{"compound": "alpha-LiAlO2", "method": "DFT-PBEsol", "cell volume V (hexagonal axes) [Å³]": 96.55, "number of formula units Z": 3, "volume per atom [Å³]": 8.046}
{"compound": "NbV4Si3", "space_group": "I4/mcm", "method": "DFT-PBEsol", "cell volume V [Å³]": 428.4, "number of formula units Z": 4}
{"compound": "CaCuP", "space_group": "P63/mmc", "method": "DFT (r2SCAN)", "unit cell volume (Z = 2) [Å³]": 110.0, "volume per atom [Å³]": 18.33}
{"compound": "Ta2Ag", "space_group": "I4/mmm", "method": "AM05", "unit cell volume [Å³]": 103.2, "number of atoms in the cell": 6}
{"compound": "Fe3PtNi2", "space_group": "P3m1", "method": "DFT (r2SCAN)", "volume of the unit cell (6 atoms) [Å³]": 74.07, "volume per atom [Å³]": 12.35}
{"compound": "Si2Sb2Te", "space_group": "P3m1", "method": "r²SCAN+rVV10", "unit cell volume (5 atoms) [Å³]": 138.8}
{"compound": "La3AcO4F4", "space_group": "R3m", "method": "DFT (r2SCAN)", "unit-cell volume (hexagonal axes) [Å³]": 590.4, "number of formula units Z": 3, "volume per atom [Å³]": 16.40}
{"compound": "Zn2OS", "space_group": "Pna21", "method": "HSEsol", "unit-cell volume [Å³]": 239.4, "number of atoms in the cell": 16, "volume per atom [Å³]": 14.96}
{"compound": "2H-SnS2", "method": "DFT (LDA)", "remark": "doubtful: it relaxed to a cell whose proportions differ from the given one's by over 8%", "unit cell volume [Å³]": 64.78, "number of formula units Z": 1, "volume per atom [Å³]": 21.59}
{"compound": "Ni3In2Bi", "space_group": "P-6m2", "method": "BEEF-vdW", "unit cell volume [Å³]": 113.2, "number of atoms in the cell": 6}
{"compound": "Ga7Te10", "space_group": "R32", "method": "DFT-PBEsol", "unit-cell volume (hexagonal axes, 102 atoms) [Å³]": 3129, "volume per atom [Å³]": 30.68}
{"compound": "SrBi2O6", "space_group": "P-31m", "method": "DFT-PBEsol", "volume of the unit cell [Å³]": 144.2, "number of atoms in the cell": 9, "volume per atom [Å³]": 16.02}
{"compound": "LuCu5", "space_group": "F-43m", "method": "DFT (r2SCAN)", "conventional cell volume [Å³]": 329.3, "number of atoms in the cell": 24}
{"compound": "InAlBSb3", "space_group": "Cm", "method": "HISS", "cell volume V (Z = 2) [Å³]": 322.0}
{"compound": "PtGaAl4", "space_group": "I41/amd", "method": "r²SCAN+SOC", "volume of the conventional unit cell [Å³]": 421.0, "number of formula units Z": 4}
{"compound": "MnRh2S4", "space_group": "Fd-3m", "method": "DFT (r2SCAN)", "volume of the unit cell (56 atoms) [Å³]": 1004}